First-principles data

## Zr4InC2S (P-6m2), neutral Zr vacancy (site 1 of 2), 32-atom cell
HSE06 results
average DOS within approximately ±0.4 eV of the Fermi level: 0.246 states/eV per atom

## Hf2Ni2Sn (Cmmm)
r2SCAN results
Im ε_inter at ħω = 3 eV: 17
Im ε_inter at ħω = 5 eV: 11

## Sb8Te3 (R-3m, #166)
r2SCAN+rVV10 results
ρ_calc: 6.48 g cm⁻³
energy relative to the most stable decomposition products: 4 meV/atom
E_coh: 2.77 eV atom⁻¹
DOS(EF): 0.06 per eV per atom

## ordered BeSiAs0.5P1.5 (Pm, #6)
r2SCAN results
remark: doubtful: the gap is so narrow that the bands may be inverted
average electron effective mass: 0.35 m0

## Cu2LaP2 (P-3m1, #164)
r2SCAN results
absorption cross section per unit volume of a small sphere in water from 400 to 700 nm: 15 μm²/μm³
absorption cross section per unit volume of a small sphere in water from 700 to 1350 nm: 12 μm²/μm³

## BaGaAlSe4 (P4/nbm)
r2SCAN+rVV10 shifted to the HSE06 gap results
energy at which direct absorption first reaches 1 per micrometre: 3.37 eV
computed absorption onset energy minus bandgap: 0.49 eV
energy at which direct absorption first reaches 10 per micrometre: 3.90 eV
direct-transition absorption coefficient α(589 nm): 0.00 per μm
η_max of an ideal 0.5 μm thick solar cell (direct transitions only): 1.7 %

## AlSCl, neutral Al vacancy in a sheet, simulation box of 36 atoms
PBEsol results
remark: doubtful
cell spin magnetic moment: 3 μ_B

## Ga2KCl7 (Pna21, #33)
r2SCAN+rVV10 results
rms vibrational amplitude of potassium along a single axis at T = 298 K: 0.228 Å
rms vibrational amplitude of gallium along a single axis at T = 298 K: 0.163 Å
rms vibrational amplitude of chlorine along a single axis at T = 298 K: 0.194 Å